Calculated properties

crystal, symmetry, functional, elastic constant (C24) [GPa], elastic constant (C25) [GPa], elastic constant (C26) [GPa], elastic constant (C34) [GPa], elastic constant (C35) [GPa], elastic constant (C36) [GPa]
Y4Cu6MnS10, #2, DFT-r2SCAN, 1.8, -3.9, 1.8, 3.1, -7.0, -3.9